Simulation summary

ordered Ta0.5Nb0.5Te2 (No. 187); r2SCAN+rVV10; energy above hull: 16 meV/atom; cohesive energy: 4.66 eV/atom; states at Fermi level: 0.35 per eV per atom; unenhanced Sommerfeld coefficient: 2.49 mJ/(mol K²); density: 7.81 g/cm³; formation energy with spin-orbit coupling: -0.470 eV/atom
Ti2FeIr2PdZnGa (No. 24), -2.4% uniaxial strain along [100]; PBEsol+DMFT; electronic heat capacity coefficient γ: 13.136 mJ/(mol K²)
TiNbMoPd (No. 99); r²SCAN; energy above hull: 54 meV/atom; cohesive energy: 5.51 eV/atom; states at Fermi level: 0.77 per eV per atom; unenhanced Sommerfeld coefficient: 7.28 mJ/(mol K²); density: 8.81 g/cm³
Ho5Pd2In4 (Pbam); r²SCAN; energy above hull: 0.0 meV/atom; states at Fermi level: 0.58 per eV per atom; unenhanced Sommerfeld coefficient: 15.1 mJ/(mol K²); density: 9.50 g/cm³
Ba2Sc3Sn4 (P21/c); r²SCAN; energy above hull: 76 meV/atom; cohesive energy: 3.96 eV/atom; states at Fermi level: 0.22 per eV per atom; unenhanced Sommerfeld coefficient: 4.68 mJ/(mol K²); density: 5.52 g/cm³; formation energy with spin-orbit coupling: -0.716 eV/atom
YSc2HfAs4 (No. 10); r²SCAN; energy above hull: 21 meV/atom; cohesive energy: 5.28 eV/atom; states at Fermi level: 0.22 per eV per atom; unenhanced Sommerfeld coefficient: 4.16 mJ/(mol K²); density: 6.44 g/cm³; formation energy with spin-orbit coupling: -1.530 eV/atom
Li3Mn2ZrSe6 (C2/m); r²SCAN; energy above hull: 21 meV/atom; cohesive energy: 3.92 eV/atom; states at Fermi level: 0.33 per eV per atom; unenhanced Sommerfeld coefficient: 9.4 mJ/(mol K²); density: 4.81 g/cm³
ScZr3N (No. 14); r²SCAN; energy above hull: 97 meV/atom; cohesive energy: 5.96 eV/atom; states at Fermi level: 0.88 per eV per atom; unenhanced Sommerfeld coefficient: 10.35 mJ/(mol K²); density: 5.66 g/cm³
La3NiGa8Al2 (No. 47); r²SCAN; energy above hull: 18 meV/atom; cohesive energy: 3.99 eV/atom; states at Fermi level: 0.26 per eV per atom; unenhanced Sommerfeld coefficient: 8.5 mJ/(mol K²); density: 6.34 g/cm³
TaMnIrNi (Pmmm), on the lattice of VMnIrNi; PBEsol+DMFT; electronic heat capacity coefficient γ: 22.176 mJ/(mol K²)
Mg2GaSi (No. 11); r²SCAN; energy above hull: 54 meV/atom; cohesive energy: 2.85 eV/atom; states at Fermi level: 0.19 per eV per atom; unenhanced Sommerfeld coefficient: 1.76 mJ/(mol K²); density: 3.17 g/cm³
Nb5GaGe2 (No. 140); r²SCAN; energy above hull: 0.0 meV/atom; cohesive energy: 5.87 eV/atom; states at Fermi level: 0.27 per eV per atom; unenhanced Sommerfeld coefficient: 5.04 mJ/(mol K²); density: 8.35 g/cm³
NbAuAl (No. 107); r²SCAN; energy above hull: 70 meV/atom; cohesive energy: 4.82 eV/atom; states at Fermi level: 0.60 per eV per atom; unenhanced Sommerfeld coefficient: 4.26 mJ/(mol K²); density: 10.59 g/cm³; formation energy with spin-orbit coupling: -0.353 eV/atom
Ni4IrPd3 (No. 139); r²SCAN; energy above hull: 72 meV/atom; cohesive energy: 4.70 eV/atom; states at Fermi level: 0.92 per eV per atom; unenhanced Sommerfeld coefficient: 17.44 mJ/(mol K²); density: 12.05 g/cm³; formation energy with spin-orbit coupling: 0.052 eV/atom
BaMnGa2Ge (No. 123), +2.4% biaxial strain in the (100) plane; PBEsol+DMFT; electronic heat capacity coefficient γ: 8.610 mJ/(mol K²)
amorphous Bi0.54La0.26Hf0.2O1.6; r2SCAN+rVV10 (remark: a learned potential made the glass); vibrational entropy at 300 K: 3.24 k_B per atom; zero-point energy: 52.4 meV/atom